1. Ti3OsB4 (Pmmm, No. 47): Eliashberg theory (on r2SCAN's linear response, with PBEsol's spin-orbit correction) Sommerfeld coefficient γ in r2SCAN, with any correction for spin-orbit coupling 4.09 mJ/(mol K²), superconducting temperature by anisotropic Eliashberg theory in r2SCAN, with any correction for spin-orbit coupling 0.0 K, electron-phonon coupling λ 0.19, superconducting temperature by isotropic Eliashberg theory 0.0 K, product of λ and the phonons' mean square energy in r2SCAN, with any correction for spin-orbit coupling 520 meV², logarithmic mean energy of the phonons that couple in r2SCAN, with any correction for spin-orbit coupling 41.4 meV
2. Y4N3 (R-3m, No. 166): r2SCAN with the coupling to phonons Sommerfeld coefficient γ in r2SCAN, with any correction for spin-orbit coupling 4.19 mJ/(mol K²)